C2SnZr3 MAX phase was studied in r2SCAN (remark: metallic, and in good metals electrons carry most of the heat), where its Pugh's ratio B/G equals 1.46, its vl equals 6.55 km/s, its shear sound velocity equals 3.92 km/s, its average sound velocity equals 4.34 km/s, its θD equals 508 K and its glass limit of κ_lat equals 1.2 W/mK.